Calculated properties

ZrPtGe(001) grown on cubic SrZrO3(100) by r2SCAN+rVV10 (remark: this method failed a lab check: work of separation) → work of separation per unit area 1.50 J/m2
Ba3Sn5 (Cmcm, No. 63) by r2SCAN → B_0 32 GPa
ScBeB4 (Pbam) by r2SCAN → 450 nm reflectance 40 %, 550 nm reflectance 42 %, 633 nm reflectance 48 %, 650 nm reflectance 50 %
Ca(001) in contact with anti-CdI2-type Ta2C(01−12) by r2SCAN+rVV10 → interface separation energy 1.99 J/m2, W_adh (upper limit 2 × metal surface energy) 1.10 J/m2, contact angle 0 °, vertical distance across the interface 2.05 angstrom
F8Pd3Zn (Cmmm, No. 65) by r2SCAN+rVV10 → maximum local magnetic moment 1.38 μ_B, μ_0M_s 0.00 T
magnesium polonide (F-43m, No. 216), temperature: 300, mass of: Mg, mass: 209.0 by Boltzmann equation in r2SCAN+rVV10, with Mg's mass set to 209 → average lattice thermal conductivity at 300 K (BTE, r2SCAN) with the atomic mass of one element changed 4.54 W m⁻¹ K⁻¹, r2SCAN Boltzmann-transport lattice thermal conductivity κ_l along the best-conducting direction at 300 K after mass substitution on one element 4.54 W m⁻¹ K⁻¹, lattice thermal conductivity along the least conductive direction at 300 K (BTE, r2SCAN, one element's atomic mass modified) 4.54 W m⁻¹ K⁻¹, κ_L,max/κ_L,min at 300 K (r²SCAN, BTE, mass of one element modified) 1.00, isotopically pure average lattice thermal conductivity at 300 K (r2SCAN, BTE, one element's mass changed) 4.71 W m⁻¹ K⁻¹, r²SCAN BTE mode-averaged phonon linewidth normalized by frequency at 300 K with mass substitution on one element 2.11 %
IrPtSi4 (I4_1/amd, No. 141) by r2SCAN → elastic modulus c11 211 GPa, elastic modulus c12 170 GPa, elastic modulus c13 171 GPa, elastic modulus c33 211 GPa, elastic modulus c44 58.8 GPa, elastic modulus c66 56.5 GPa
Cu4La3Ru2 (C2/m, No. 12), (0 1 0) surface, 6.3 Å thick layer by PBEsol → work function 3.57 eV